intermetallic Y2PtCu (space group Pmc2_1)
functional: r2SCAN
remark: metallic, and in good metals electrons carry most of the heat
B/G: 3.03
speed of longitudinal sound waves: 3.99 km s⁻¹
v_t: 1.91 km s⁻¹
mean acoustic wave velocity: 2.15 km s⁻¹
Θ_D: 229 K
κ_L,min: 0.56 W/(m K)

intermetallic CaMg7Zn5 (space group Imm2)
functional: r2SCAN
ρλ figure of merit along the worst transport axis: 17.5 ×10⁻¹⁶ Ω m²

Zn2Ge2PAs3 (space group C2)
functional: SevenNet-l3i5 (machine-learned potential)
remark: without LO-TO splitting
highest Γ-point phonon frequency: 323 cm⁻¹

(H3O)NO3 (space group Pna21)
functional: r2SCAN+rVV10
compression modulus: 18 GPa

Ni2RhSb (space group P4/mmm)
functional: r2SCAN
ε_2 at 0.5 eV excluding the intraband (Drude) term: 30
ε_2 at 0.75 eV excluding the intraband (Drude) term: 48
ε_2 at 1 eV excluding the intraband (Drude) term: 54
ε_2 at 1.25 eV excluding the intraband (Drude) term: 46
ε_2 at 1.5 eV excluding the intraband (Drude) term: 44
ε_2 at 2 eV excluding the intraband (Drude) term: 33

strontium copper fluoride (SrCuF4) (space group I4/mcm)
functional: HSE06
wavenumber of the lowest-lying optical phonon at the Brillouin zone centre (negative if imaginary): 83.96 cm⁻¹

C2/c Cu6Sn5(100) on Fm-3m SrCl2(110)
functional: r2SCAN+rVV10
remark: this method failed a lab check: work of separation
interface separation energy: 0.438 J/m²

lithium lead neptunium chloride (Li2PbNpCl8) (space group P-1)
functional: r2SCAN+U
unsigned on-site spin magnetic moment (Np, w/ SOC): 2.72 μB
net spin magnetisation including spin-orbit coupling: 2.87 μB per formula unit

Ba2CN2Br2 (space group C2/m)
functional: TASK
remark: doubtful
hole effective mass (harmonic mean over directions): 3.332 m_0

M'-GdTaO4(11-1)/monoclinic HfO2(11-1)
functional: r2SCAN+rVV10 with HSE06 band edges
remark: 4f levels left out
valence band discontinuity ΔE_v (positive if higher in the film): -0.523 eV
conduction band discontinuity ΔE_c (positive if higher in the film): -0.585 eV

Ga2PBi (space group I-42d), (110) slab, 6.2 Å slab
functional: HSE06
conduction band minimum below the vacuum level: 4.40 eV

Rb2YbI4 (space group I4/mmm)
functional: r2SCAN+rVV10
EFG tensor eigenvalue V_zz for Rb: -1.58 ×10²¹ V/m²
quadrupole asymmetry parameter for rubidium: 0.00
absolute value of the nuclear quadrupole coupling constant of rubidium: 5.11 MHz
highest nuclear quadrupole resonance frequency of rubidium: 2.55 MHz
EFG tensor eigenvalue V_zz for Yb: -4.21 ×10²¹ V/m²
quadrupole asymmetry parameter for ytterbium: 0.00